Calculated properties

We ran PBE+D3(BJ) on NbSeTe in P6₃mc and found that its unit cell volume is 140.8 Å³ and its number of atoms in the cell is 6. When Zn₃In₂S₆ in P3m1 is calculated with LDA, the unit-cell volume is 224.6 Å³, the number of atoms in the cell is 11 and the volume per atom is 20.42 Å³. We ran r²SCAN+rVV10 on PdTiS2 in P3m1 and found that its cell volume is 69.60 Å³, its number of atoms in the cell is 4 and its volume per atom is 17.40 Å³. We ran WC on La₃SbAs₂ in Immm and found that its unit cell volume is 365.3 Å³ and its number of formula units Z is 2. When ScBr in R-3m is calculated with r²SCAN+D4, the volume of the conventional unit cell (hexagonal axes, Z = 6) is 312.7 Å³. When Al9Y3N2 in P-3m1 is calculated with HSEsol, the unit-cell volume (14 atoms) is 254.1 Å³. We ran N12 on Ga5AlAs4Sb2 in P3m1 and found that its unit cell volume is 293.5 Å³, its number of atoms in the cell is 12 and its volume per atom is 24.46 Å³. We ran PET-OMat-S (machine-learned potential) on V₁₅Nb in Cmmm and found that its cell volume (Z = 2) is 440.7 Å³. When K2CuF4 in C2/m is calculated with optB88-vdW, the volume of the unit cell is 207.0 Å³ and the number of formula units Z is 2. We ran r2SCAN on Li₂CuAl in F4̄3m and found that its unit cell volume (16 atoms) is 217.4 Å³ and its volume per atom is 13.59 Å³. When RuCoAl₂ in P4/mmm is calculated with MACE-MPA-0 (machine-learned potential), the cell volume is 50.65 Å³, the number of formula units Z is 1 and the volume per atom is 12.66 Å³. We ran Hartree-Fock+SOC on CdHgZn₂S₄ in P4̄2m and found that its unit cell volume is 196.3 Å³ and its number of atoms in the cell is 8. We ran PBEsol on Na₄BN₂Cl in P4/mmm and found that its cell volume V is 206.7 Å³ and its number of formula units Z is 1. When BaCaAlAu2 in I-4m2 is calculated with PET-OMAD-S (machine-learned potential), the conventional cell volume (Z = 2) is 255.1 Å³ and the volume per atom is 25.51 Å³. When YAuO₂ in R3̄m is calculated with WC, the unit cell volume (hexagonal axes) is 194.6 Å³, the number of atoms in the cell is 12 and the volume per atom is 16.21 Å³. We ran PBEsol on LiCrSe₂ in P3̄m1 and found that its unit-cell volume is 70.76 Å³, its number of atoms in the cell is 4 and its volume per atom is 17.69 Å³. We ran PBEsol on In₅GaP₄Sb₂ in Pmm2 and found that its unit cell volume (Z = 1) is 327.0 Å³ and its volume per atom is 27.25 Å³. When Ga2Al3P2As3 in Cm is calculated with MACE-MPA-0 (machine-learned potential), the unit cell volume (20 atoms) is 446.6 Å³ and the volume per atom is 22.33 Å³. When AgTaCl6 in R3 is calculated with r²SCAN+rVV10, the unit cell volume (hexagonal axes, 24 atoms) is 604.6 Å³. When Ga2Nb3O8 in Cm is calculated with r2SCAN, the unit-cell volume (Z = 2) is 387.1 Å³ and the volume per atom is 14.89 Å³. We ran r2SCAN on NaIn₂Cl₃ in Immm and found that its conventional cell volume (Z = 2) is 342.8 Å³ and its volume per atom is 28.57 Å³. We ran PBEsol on FeCoAl₂ in P4/mmm and found that its unit cell volume (Z = 1) is 45.45 Å³. When SrCuAs in P4/nmm is calculated with SevenNet-0 (machine-learned potential), the unit cell volume is 132.9 Å³ and the number of formula units Z is 2. We ran MACE-MPA-0 (machine-learned potential) on MnPt₂Ni₉ in P3̄m1 and found that its conventional cell volume (12 atoms) is 143.8 Å³.